PBEsol gives In2O6BrCl in R3m a K$_0$ of 17 GPa. PBEsol predicts that scandium indium nitride (ScInN$_2$) in Pmma, no. 51 has a K$_0$ of 158 GPa. r²SCAN+rVV10 predicts that calcium yttrium selenide (CaY$_2$Se$_4$) in P2/m, no. 10 has a K$_0$ of 47 GPa. r²SCAN predicts that Zr6FeGa2 in P-62m has a K$_0$ of 104 GPa. r²SCAN predicts that ZrNb$_4$ intermetallic in C2/m, no. 12 has a K$_0$ of 148 GPa. r²SCAN predicts that rubidium barium neptunium oxide (Rb$_3$Ba$_2$NpO$_6$) in C2/m, no. 12 has a K$_0$ of 57 GPa. r²SCAN+U gives chromium uranium oxide (Cr$_2$UO$_6$) in P4$_2$/mnm, no. 136 a K$_0$ of 198 GPa. r²SCAN+U gives barium copper tantalum oxide (Ba$_2$CuTaO$_6$) in Fm$\bar{3}$m, no. 225 a K$_0$ of 150 GPa. r²SCAN predicts that TiTa2AlC2 in P63/mmc has a K$_0$ of 216 GPa. r²SCAN+U predicts that LTT La$_2$NiO$_4$ has a K$_0$ of 137 GPa. r²SCAN predicts that Zr2Nb3C4O in R-3m has a K$_0$ of 259 GPa. r²SCAN+rVV10 predicts that InSn3Sb in C2/m has a K$_0$ of 43 GPa. HSE06 predicts that strontium scandium silver sulfide (SrScAgS$_3$) in Cmcm, no. 63 has a K$_0$ of 59 GPa. r²SCAN+rVV10 gives super-Cmcm InSb a K$_0$ of 43 GPa. In the lab, InSb (zincblende, F-43m) shows a bulk modulus of 47 GPa. HSE06 gives Sc$_2$RuNi intermetallic in P4/mmm, no. 123 a K$_0$ of 130 GPa. r²SCAN gives vanadium aluminum germanide (V$_6$AlGe) in Pm$\bar{3}$, no. 200 a K$_0$ of 184 GPa. HSE06 gives Ir$_3$Zn intermetallic in Pmmm, no. 47 a K$_0$ of 298 GPa. r²SCAN gives NbWIr6 in P-6m2 a K$_0$ of 360 GPa. r²SCAN gives TiPdAl intermetallic in P6$_3$/mmc, no. 194 a K$_0$ of 149 GPa. r²SCAN predicts that RbSn in I41/acd has a K$_0$ of 13 GPa. r²SCAN+U gives Ca2TiWO6 in P21/c a K$_0$ of 187 GPa. r²SCAN predicts that Ba3Pt7Al2 in R-3m has a K$_0$ of 110 GPa. r²SCAN gives barium magnesium fluoride (Ba$_2$Mg$_3$F$_{10}$) in C2/m, no. 12 a K$_0$ of 77 GPa. vdW-DF2 gives Ga2PSb in Pmn21 a K$_0$ of 43 GPa.